| compound | space group | method | result |
|---|---|---|---|
| Ta-Ir compound TaIr3 | P63/mmc | GGA-PBE | volume of the conventional unit cell (Z = 4) 241.6 Å³ |
| Ti3WAl2 | P-3m1 | r²SCAN+SOC | volume of the conventional unit cell 95.59 Å³; number of atoms in the cell 6 |